Calculated properties

At the SevenNet-0 (machine-learned potential) level, AuBaAs [P-6m2] shows a volume of 28.4 Å³ per atom.
According to r2SCAN+rVV10, BaUO$_4$ [R-3m] has a volume of 14.8 Å³ per atom.
According to DFT-r2SCAN, Be$_2$TiO$_4$ [I-42d] has a volume of 8.6 Å³ per atom.
At the DFT-r2SCAN level, Th3Be2Si3F [P-62m] shows a volume of 20.1 Å³ per atom.
According to r2SCAN+rVV10, HoScO2Br2 [Pmmn] has a volume of 20.1 Å³ per atom.
According to r2SCAN+rVV10, HoScO$_2$Cl$_2$ [Pmma] has a volume of 16.3 Å³ per atom.
At the DFT-PBE level, LiFeCoGe [F-43m] shows a volume of 11.8 Å³ per atom.
At the DFT-r2SCAN level, GeSi$_3$ [P-4m2] (+3.6% biaxial strain parallel to (110)) shows a volume of 21.6 Å³ per atom.